| formula | space group | functional | result |
|---|---|---|---|
| thortveitite-type manganese(II) diarsenate | - | r2SCAN+U | conventional cell volume 279.8 Å³; number of formula units Z 2; volume per atom 12.72 Å³ |
| Li₂ZnGe | P6₃/mmc | r2SCAN | conventional cell volume 129.4 Å³; number of formula units Z 2 |